compound; space group; case; functional; remark; result
tristrontium uranate; P2_1/c, monoclinic; -; r2SCAN shifted to the HSE06 gap; -; "refractive index at 19° from [001] at a wavelength of 589 nm 1.92; refractive index n along [010] at λ = 589 nm 1.93; n (λ = 589 nm, E at 16° to a) 1.94"
In7NSb6; R3m, rhombohedral; -; DFT-PBEsol; without LO-TO splitting; ω_max(Γ) 495 cm^-1
Ca2HgNAs; P4/mmm, tetragonal; -; PET-OMAD-S (machine-learned potential); -; V/N 19.8 A^3/atom
niobium monoxide; Pm-3m, cubic; applied [001]–[110] shear of +2.25%; DFT (r2SCAN); -; "nearest-neighbor distance averaged over all atoms 2.109 Å; minimum first-shell distance around Nb 2.109 Å; maximum distance from Nb to its first-shell neighbors 2.109 Å"
MgBeSn2As4; I-4, tetragonal; samarium at the magnesium position; hybrid DFT (HSE06); 4f levels left out; "(1+/0) thermodynamic transition level above the valence band edge 1.26 eV; (1+/0) thermodynamic transition level below the conduction band edge 0.01 eV"
MgHgSi2As4; I-4, tetragonal; T/K = 600; DFT (r2SCAN); -; "frequency at which the normalised accumulated lattice thermal conductivity for 100 nm crystallites reaches 50% 74 cm^-1; frequency at which the normalised accumulated lattice thermal conductivity for 100 nm crystallites reaches 90% 140 cm^-1"
AgInTeSe; Cc, monoclinic; -; r2SCAN+rVV10; -; enthalpy of formation -0.41 eV/atom
ZrTa4Mo5; P4/mmm; -; DFT (r2SCAN); -; resistivity–mean free path product along the worst axis 11.3 ×10⁻¹⁶ Ω m²
Li2AgBiS4; I-42m; -; MACE-MPA-0 (machine-learned potential); without LO-TO splitting; ω_max(Γ) 369 cm^-1
La8Sn3Bi3; C2; -; r2SCAN+rVV10; -; second-order elastic constant C46 0.0 GPa
Ca2CuAg; Amm2; -; DFT (r2SCAN); -; "second-order elastic constant C11 63.6 GPa; second-order elastic constant C12 32.6 GPa; second-order elastic constant C13 31.2 GPa; second-order elastic constant C22 50.6 GPa; second-order elastic constant C23 28.4 GPa; second-order elastic constant C33 58.3 GPa"
LiZnVF6; P321, trigonal; -; r2SCAN+U; -; Curie-Weiss temperature θCW 0.42 K
CsSmSe4; P4/nbm, tetragonal; -; r2SCAN+rVV10; -; "me* in the ab plane 0.35 mₑ; conduction-band effective mass along c 2.4 mₑ"
CaFePH; P4/nmm, tetragonal; -; DFT (r2SCAN); -; enthalpy of formation -0.79 eV/atom
BaMgNiGa2; P4/mmm, tetragonal; -; DFT (r2SCAN); -; "NN Ni–Ga separation 2.36 Å; NN Mg–Ni separation 2.46 Å; NN Ba–Mg separation 3.33 Å"
Y4CuZn2Ga(11-20); R-3m, rhombohedral; 12.4 Å slab; DFT-PBEsol; -; electronic DOS in a window of about ±0.2 eV centered on the Fermi energy 0.902 states/eV per atom